DFT results

crystal & space group & system & theory & remark & result \\
\hline
CsYCd2Br8 & C2/m & - & r2SCAN+rVV10 & - & formation energy -1.5 eV atom⁻¹ \\
A15 V3Sb & - & - & r²SCAN & - & bulk modulus B_0 188 GPa \\
TiPt9Al2 & P4/mmm & - & r²SCAN & - & bare Drude plasma energy 3.73 eV; lowest bulk plasmon energy 21.70 eV; solar absorptance of an opaque sample 40 %; light transmittance τ_v of a 10 nm layer 10 %; hyperbolic window width 0.00 eV; mean imaginary part of the interband dielectric function from 800 to 2500 nm 31 \\
tetragonal Zr2BiO2 & I4/mmm, tetragonal & (001) surface & r²SCAN & - & work function 5.1 eV \\
orthorhombic ordered Hg0.5Zn0.5Se & Pmn21, orthorhombic & electrons in the conduction band & r2SCAN with spin–orbit coupling & The undoped crystal's own electrons and holes change the coefficient by 10 μV/K or more up to 10¹⁸ per cm³ at 600 K and up to 10¹⁸ at 900 K, and the second set's often at heavier doping and lower temperature too. Those values hang on the gap, and on giving electrons and holes the same relaxation time. r2SCAN usually makes a gap too narrow. HSE06 gives these bands a gap of 0.81 eV & S at carrier concentration 1e+18 cm⁻³ and T = 600 K -220 μV/K; S at carrier concentration 1e+19 cm⁻³ and T = 600 K -94 μV/K \\
monoclinic Cr2ScK3Se6 & C2/m, monoclinic & - & r²SCAN & - & formation energy -1.4 eV atom⁻¹ \\
Mg2Ga & P4/nmm & - & MACE-MPA-0 (machine-learned potential) & - & G_H 10.55 GPa; Young's modulus E in the Hill approximation 28.93 GPa; single-crystal elastic constant C11 42.08 GPa; single-crystal elastic constant C12 39.24 GPa; single-crystal elastic constant C13 26.04 GPa; single-crystal elastic constant C33 71.67 GPa \\
Ca2Sn & Pnma & - & r2SCAN with spin–orbit coupling & The undoped crystal's own electrons and holes change the coefficient by 10 μV/K or more up to 10¹⁹ per cm³ at 600 K and up to 10²⁰ at 900 K, and the second set's often at heavier doping and lower temperature too. Those values, of which some even have their sign reversed, hang on the gap, and on giving electrons and holes the same relaxation time. r2SCAN usually makes a gap too narrow. HSE06 gives these bands a gap of 0.37 eV & thermoelectric power of the undoped crystal at 300 K -92 μV/K; thermoelectric power of the undoped crystal at 600 K -72 μV/K; thermoelectric power of the undoped crystal at 900 K -72 μV/K \\
4H-RuBaO3 & - & - & r²SCAN & - & pressure derivative of the highest mode frequency 5.9 cm-1/GPa; Grüneisen parameter of the highest-frequency mode 1.02; bulk modulus 107 GPa \\
tetragonal NiMgO2 & I41/amd, tetragonal & - & r2SCAN+U & - & ab-plane effective electron mass 1.6 m_e; electron mass parallel to the c-axis 14 m_e \\
trigonal Bi2Pb2Te5 & P-3m1, trigonal & - & r2SCAN+rVV10 & - & centroid of the phonon DOS 79 1/cm; Debye temperature from the mean phonon frequency 152 K; width of the largest phonon bandgap 0 1/cm; zero-point vibrational energy 14.7 meV/atom; constant-volume specific heat capacity at 298 K 0.151 J/g·K \\
cubic ReTmSr2O6 & Fm-3m, cubic & - & HSE & 4f levels left out & calculated min. direct gap 1.31 eV \\
orthorhombic AlRhPt2 & Fmmm, orthorhombic & - & r²SCAN & - & spectral position of the reflectivity minimum 690 nm; R_min at the reflectivity dip 58 % \\
Fm-3m Ir2P(100) on Fm-3m Cu(100), fit 4 & - & - & r2SCAN+rVV10 & - & work of separation 3.90 J/m²; smallest cross-interface atomic separation 2.46 Å; ΔΦ (film relative to the substrate) 0.719 eV \\
tetragonal ScInAs2O8 & I-4m2, tetragonal & at T = 600 K & r²SCAN & - & cubic-to-harmonic force ratio in percent at classical thermal displacements 20; four-phonon share of heat-carrying phonon scattering in per cent 12; off-diagonal contribution to lattice thermal conductivity in percent 19 \\
tetragonal Al2RhTi & P4mm, tetragonal & - & PET-OMat-S (machine-learned potential) & - & single-crystal elastic constant C44 103.8 GPa; Poisson's ratio (Voigt–Reuss–Hill average) 0.311; speed of sound (longitudinal, polycrystalline) 5.925 km/s; transverse wave speed c_T in a polycrystalline solid 3.100 km/s; elastic-constant Debye temperature T_D 418.4 K \\
orthorhombic MoNiO4 & Cmcm, orthorhombic & (110) surface, 4.7 Å slab & r²SCAN & - & surface IP 7.2 eV \\
rhombohedral Bi3Se4 & R-3m, rhombohedral & - & r2SCAN+rVV10 & - & monolayer strain on release from the crystal -0.5 %; bulk layer spacing d 12.57 Å; distance of closest approach between atoms of different layers 3.65 Å \\
monoclinic HgMg2Se3 & Cc, monoclinic & thulium substitutional on mercury (TmHg), under the most favorable growth conditions for the defect & r2SCAN+rVV10 with HSE06 band edges & - & formation energy with the Fermi level at midgap 0.83 eV \\
orthorhombic In2CaS4 & Cccm, orthorhombic & magnesium substitutional on indium (MgIn) & r2SCAN with HSE06 band edges & further charges may be stable & unpaired electron count at charge 0 1; unpaired electron count at charge -1 0.00 \\
monoclinic TaS4 & C2/c, monoclinic & - & r2SCAN+rVV10 & - & C46 -4.4 GPa \\
La2CoInSn & P4/mmm & - & r²SCAN & - & shear modulus G 32.4 GPa; modulus of elasticity 82.6 GPa; lateral contraction ratio ν 0.28; mass per unit volume 7.02 g/cm³; bulk modulus (K) 59.8 GPa; A^U 0.70 \\
ZrO2(111) (Fm-3m) covered by ZnO(10-10) (P63mc) & - & - & r2SCAN+rVV10 & - & work of separation 1.33 J/m²; smallest cross-interface atomic separation 1.95 Å; interface dipole Δ -0.26 eV \\
cubic PuFeRa2O6 & Fm-3m, cubic & - & r2SCAN+U & - & formation energy -2.8 eV atom⁻¹ \\